When the (111) surface of Sr2SnVO6 (P21/c) (ending in O (out of 4 O) over 3 O (out of 4 O) and O) is calculated with r2SCAN+U, the surface energy is 1.05 J m-2.
When the (0001) facet of 1T-RhTe2 (P-3m1, #164) is calculated with r2SCAN+rVV10, the surface energy is 0.41 J m-2.
We ran r²SCAN on the (331) facet of Er1 Pt2 (Fd-3m, #227) and found that its surface energy is 1.64 J m-2.
When the (20-21) facet of C1 N4 Zr2 (P63/mmc, #194) is calculated with r²SCAN (remark: may be polar), the surface energy is 1.31 J m-2.